crystal; symmetry; case; theory; remark; result
Zn2VN3; Cmc2_1; -; r²SCAN; -; bulk elastic modulus 171 GPa
Hf3Mn2Ga6; Pmmn; -; r²SCAN; -; "plasma energy 1.32 eV; r.m.s. Fermi speed 1.49 ×10⁵ m/s; ρ·λ 46.9 ×10⁻¹⁶ Ω m²; lowest free-carrier plasma energy 1.23 eV; highest plasma frequency ω_p in any direction 1.45 eV; product of resistivity and electron mean free path along the most favourable axis 41.6 ×10⁻¹⁶ Ω m²"
Cs4GeS4; P4_2/nmc; -; r²SCAN+rVV10; -; "mean Bader effective charge Q_B of Cs 0.80 e; mean Bader effective charge Q_B of Ge 1.39 e; mean Bader effective charge Q_B of S -1.14 e"
largely disordered Al3Ni electrode on Al2O3, interfacial oxygen 7 nm⁻²; -; -; r²SCAN with HSE06 band edges; "a learned potential made the glass; doubtful"; p-type Schottky barrier 4.669 eV
CsGeN; P4/nmm; -; PET-MAD-S 1.6+D3(BJ) (machine-learned potential); -; formation energy per atom 0.06 eV/atom
RbCoNp2S4; Cmcm; -; r²SCAN; -; "Np 5f-band center vs. E_F (occupied states) -0.98 eV; 3p orbital population per S atom (occupied states) 4.7; S 3p-band center vs. E_F (occupied states) -4.05 eV"
RbYO2; R-3m; substitutional carbon on the oxygen site (CO), under the most favorable growth conditions for the defect; r²SCAN with HSE06 band edges; further charges may be stable; "formation energy (charge +4, Fermi level at VBM) -4.07 eV; formation energy (charge +1, Fermi level at VBM) 2.68 eV; formation energy (charge 0, Fermi level at VBM) 4.78 eV; formation energy (charge -1, Fermi level at VBM) 8.25 eV"
Ra(OH)Br·2H2O; P4/nmm; -; r²SCAN+rVV10; -; "radium electric field gradient (V_zz) 1.02 ×10²¹ V/m²; quadrupole asymmetry parameter for radium 0.00; bromine electric field gradient (V_zz) -2.98 ×10²¹ V/m²; quadrupole asymmetry parameter for bromine 0.00; absolute value of the nuclear quadrupole coupling constant of bromine 22.3 MHz; highest zero-field quadrupole resonance frequency of the Br nuclei 11.1 MHz"
NiZn2; Cmcm; -; r²SCAN; -; V/N 12.2 Å3/atom
C14H12FeN2O6; C2/c; -; r²SCAN+rVV10; -; V/N 9.4 Å3/atom
Ir2Zn3; P63/mmc; -; a learned potential, on a structure that the potential relaxed and DFT didn't; -; "mean atomic volume of the structure optimised with a machine-learned potential and not with DFT 13.96 Å3/atom; MLFF formation energy E_form of the MLFF-optimised structure without DFT re-optimisation -0.169 eV/atom; MLIP energy above competing phases (MLIP-relaxed structure, no DFT relaxation) 96 meV/atom"
W5Nb3; P-4m2; -; WC; -; V/N 16.8 Å3/atom